ZnScMo3O8 [Cc] by r2SCAN+U -> electron effective mass 4.20 mₑ
Rb2PdI3F [Amm2] by r2SCAN+rVV10 -> electron effective mass 0.48 mₑ
SbClF8 [P-1] by r2SCAN+rVV10 -> electron effective mass 3.00 mₑ
SrY2Se2S2 [P2], superlattice with a 2 + 2 repeat by WC -> electron effective mass 0.43 mₑ
CsZnCrSe3 [P21/m] by r2SCAN+rVV10 -> electron effective mass 0.83 mₑ
CsK2Ag3C6 [C2/m] by PBEsol -> electron effective mass 0.50 mₑ
KIrSe2 [R-3m] by SCAN -> electron effective mass 0.33 mₑ
K2HgZn2Se4 [C2/m] by r2SCAN+rVV10 -> electron effective mass 0.84 mₑ